tetragonal YPt6Ga in P4/mmm, tetragonal by DFT (r2SCAN) => energy above hull 17 meV/atom, cohesive energy 5.88 eV/atom, states at Fermi level 0.69 per eV per atom, unenhanced Sommerfeld coefficient 13.04 mJ/(mol K²), density 17.15 g/cm³, formation energy with spin-orbit coupling -0.711 eV/atom
orthorhombic Y2PtAu in Pmc21, orthorhombic by DFT (r2SCAN) => energy above hull 0.0 meV/atom, cohesive energy 5.49 eV/atom, states at Fermi level 0.56 per eV per atom, unenhanced Sommerfeld coefficient 5.28 mJ/(mol K²), density 10.32 g/cm³, formation energy with spin-orbit coupling -1.160 eV/atom